DFT results

Within r2SCAN+rVV10, Ba2InO3F in #107 is found to have a magnetic moment of 0.00 μB/atom.
CoIrAl2 in P4/mmm was studied in DFT-PBE, where its magnetic moment equals 0.02 μB/atom.
Within DFT-r2SCAN, LiMn2NS in #123 is found to have a magnetic moment of 0.00 μB/atom.
NaGa2 in #74 was studied in DFT-r2SCAN, where its magnetic moment equals 0.00 μB/atom.